KMn2N2 (space group I4/mmm)
functional: DFT (r2SCAN)
volume of the conventional unit cell (10 atoms): 151.4 Å³

MgPtCu2 (space group No. 123)
functional: DFT (r2SCAN)
volume of the conventional unit cell: 54.17 Å³
number of formula units Z: 1
volume per atom: 13.54 Å³